Simulation summary

Calculations on ScOBr on CdPSe3 with r2SCAN+rVV10 yield a binding energy per unit area of 10.2 meV Å⁻², a van der Waals gap of 3.54 Å and an interface dipole potential step of -0.0236 eV.

Calculations on a bilayer with PtSTe on top of In2Se3-tet with r2SCAN+rVV10 yield a binding energy per unit area of 13.3 meV Å⁻², a van der Waals gap of 3.68 Å and an interface dipole potential step of -0.0288 eV.

Calculations on a bilayer with AlOCl on top of ZrS2 with r2SCAN+rVV10 yield a binding energy per unit area of 11.4 meV Å⁻², a van der Waals gap of 3.34 Å and an interface dipole potential step of -0.0809 eV.

With r2SCAN+rVV10, we obtain for a bilayer with PtSe2 on top of ZrNI a binding energy per unit area of 14.51 meV Å⁻², a van der Waals gap of 3.638 Å and an interface dipole potential step of 0.148 eV.